Computed values

compound, symmetry, functional, real part ε1 of the complex permittivity for 633 nm light, imaginary part of the dielectric constant at a wavelength of 633 nm
Y2Bi2O7, Fd-3m, DFT (r2SCAN), 6.2, 0.41
IrCuZn2, "Cmmm, no. 65", DFT (r2SCAN), -3.2, 14
Sc2Fe3Cu, "P6_3/mmc, no. 194", DFT (r2SCAN), -2.7, 19
Zr5GaSi3, "P6_3/mcm, no. 193", DFT (r2SCAN), 5.0, 20